Computed values

Within r2SCAN+rVV10, monoclinic C₂H₆N₄O (P2₁/c, No. 14) is found to have a highest lattice vibrational frequency of 3608 1/cm, a highest Γ-point LO phonon wavenumber of 3608 1/cm, an arithmetic mean of the phonon frequencies of 1166 1/cm, a first-moment Debye temperature of 2236 K, a largest phonon band gap of 868 1/cm and a zero-point energy of 216.8 meV per atom.